Ta0.8Y0.2O1.4N0.6 on GaN by r2SCAN with hybrid band edges (remark: a learned potential made the glass) -> valence band offset (VBO, barrier for holes from the semiconductor into the insulator) 0.252 eV
Tb0.6Hf0.4O1.7 on GaN by r2SCAN with hybrid band edges (remark: a learned potential made the glass; 4f levels left out) -> valence band offset (VBO, barrier for holes from the semiconductor into the insulator) 1.23 eV
film of crystalline HfZrN2 on Al2O3, with 4.5 O/nm² at the interface by r2SCAN with HSE06 band edges (remark: a learned potential made the glass; doubtful) -> φ_Bp 4.068 eV